Ra2CoMoO6 [Fm-3m]; r2SCAN+U shifted to the HSE06 gap; direct absorption onset at α = 10 μm⁻¹: 3.53 eV; direct absorption coefficient at 589 nm: 0.00 per μm; η$_{max}$ of an ideal 0.5 μm thick solar cell (direct transitions only): 2.5 %
Cs$_{3}$(BH$_{4}$)(B$_{12}$H$_{12}$) [P23, no. 195]; r2SCAN shifted to the HSE06 gap; direct absorption onset at α = 10 μm⁻¹: 6.98 eV; direct absorption coefficient at 589 nm: 0.00 per μm; η$_{max}$ of an ideal 0.5 μm thick solar cell (direct transitions only): 0.0 %
Rb$_{2}$AgBrCl$_{6}$ [I4/mmm, no. 139]; r2SCAN+rVV10 shifted to the HSE06 gap; direct absorption onset at α = 10 μm⁻¹: 1.01 eV; direct absorption coefficient at 589 nm: 42 per μm; η$_{max}$ of an ideal 0.5 μm thick solar cell (direct transitions only): 23.2 %
RbTlRuBr6 [P312]; r2SCAN+rVV10 shifted to the HSE06 gap; direct absorption onset at α = 10 μm⁻¹: 1.38 eV
CaCrSiO$_{5}$ [C2/c, no. 15]; r2SCAN+U shifted to the HSE06 gap; direct absorption onset at α = 10 μm⁻¹: 1.99 eV; η$_{max}$ of an ideal 0.5 μm thick solar cell (direct transitions only): 16.7 %
Cs2RbInF6 [Fm-3m]; r2SCAN shifted to the HSE06 gap; direct absorption onset at α = 10 μm⁻¹: 8.62 eV; direct absorption coefficient at 589 nm: 0.00 per μm; η$_{max}$ of an ideal 0.5 μm thick solar cell (direct transitions only): 0.0 %